First-principles data

Compound, Space group, Functional, Result
In7GaTe3Se5, P3m1, MACE-MPA-0+D3(BJ) (machine-learned potential), cell volume V 501.8 Å³; number of formula units Z 1; volume per atom 31.36 Å³
RaO, F-43m, HSE06, cell volume (8 atoms) 226.7 Å³